## TiHfS2Se2 [#6]
rVV10 results
unit cell volume: 272.5 Å³
number of formula units Z: 2
volume per atom: 22.71 Å³

## NbScO4 [#65]
GGA-PBE results
conventional cell volume: 145.6 Å³
number of formula units Z: 2

## TlBrF [#6]
HSE06+D3 results
cell volume V: 153.1 Å³
number of atoms in the cell: 6

## B3SeS4 [P1]
HSE06+D3 results
cell volume V (Z = 2): 329.1 Å³
volume per atom: 20.57 Å³

## SnIn2MgN4 [#121]
PET-OMat-S (machine-learned potential) results
unit cell volume (Z = 2): 243.5 Å³

## Al2In3NSb4 [#44]
SevenNet-l3i5 (machine-learned potential) results
unit-cell volume: 577.0 Å³
number of formula units Z: 2
volume per atom: 28.85 Å³

## Sr2GaSbS5 [Cmc21]
r2SCAN meta-GGA results
volume of the unit cell (Z = 4): 871.6 Å³

## In3AlNP3 [Cm]
r2SCAN meta-GGA results
conventional cell volume: 339.5 Å³
number of formula units Z: 2

## hemimorphite (Zn4Si2O7(OH)2·H2O)
r2SCAN+rVV10 results
unit cell volume (Z = 2): 454.4 Å³

## Al2BN3 [#36]
r2SCAN+D4 results
cell volume: 207.8 Å³
number of formula units Z: 4
volume per atom: 8.656 Å³

## monoclinic Zn3B2O6
r2SCAN meta-GGA results
unit cell volume (88 atoms): 939.8 Å³

## Sc2SbTe [R-3m]
DFT-LDA results
unit-cell volume (hexagonal axes): 286.1 Å³
number of atoms in the cell: 12